DFT results

| Formula | Space group | Theory | Remark | Result |
|---|---|---|---|---|
| KZnNpS3 | Cmcm, orthorhombic | r2SCAN+rVV10 shifted to the HSE06 gap | - | calculated absorption threshold measured from the band-gap energy 0.12 eV; photon energy at which the direct absorption coefficient reaches 10 μm⁻¹ 2.36 eV; ideal PCE at 0.5 μm absorber thickness (direct transitions only) 25.0 % |
| TbCrO4 | I4122, tetragonal | r2SCAN+U shifted to the HSE06 gap | 4f levels left out | calculated absorption threshold measured from the band-gap energy 0.31 eV; photon energy at which the direct absorption coefficient reaches 10 μm⁻¹ 2.37 eV; linear absorption coefficient (direct transitions, 589 nm) 0.00 per μm; ideal PCE at 0.5 μm absorber thickness (direct transitions only) 9.3 % |